Crystal & Space group & Case & Theory & Poynting-vector walk-off ρ (optimal PM direction, λ = 1064 nm) [deg] & Birefringence (λ = 1064 nm) & Short-wavelength phase-matching limit of the SHG output [nm] \\
\hline
KHg(CO$_{3}$)F & P-6 & wavelength: 1064 & crystal optics for second-harmonic generation (r2SCAN's bands, shifted to HSE06's gap) & 3.7 & 0.107 & 402 \\